First-principles data

r²SCAN+rVV10 shifted to the HSE06 gap predicts that BaAgPuS$_{3}$ (space group #63) has a theoretical energy difference ΔE (absorption onset minus band gap) of 0.26 eV, an energy at which direct absorption first reaches 10 per micrometre of 2.21 eV, a direct-transition absorption coefficient α(589 nm) of 3.6 per μm and an ideal PCE at 0.5 μm absorber thickness (direct transitions only) of 20.9 %.

r²SCAN+rVV10 shifted to the HSE06 gap gives Rb$_{3}$PuSb$_{2}$Te$_{6}$ (space group #12) a theoretical energy difference ΔE (absorption onset minus band gap) of 0.23 eV, an energy at which direct absorption first reaches 10 per micrometre of 2.71 eV, a direct-transition absorption coefficient α(589 nm) of 0.69 per μm and an ideal PCE at 0.5 μm absorber thickness (direct transitions only) of 18.3 %.